First-principles data

Ir3 Si4 (Pnma, no. 62), 600 K
functional: r2SCAN meta-GGA
remark: metallic, and in good metals electrons carry most of the heat; the lattice part leaves out scattering by electrons, so may be too high
lattice thermal conductivity along the a axis: 3.8 W m-1 K-1
b-axis lattice thermal conductivity: 4.6 W m-1 K-1
lattice thermal conductivity along the c axis: 3.9 W m-1 K-1

zirconium sulfate (Pnma, no. 62), 300 K
functional: r2SCAN meta-GGA
lattice thermal conductivity along the c axis: 1.0 W m-1 K-1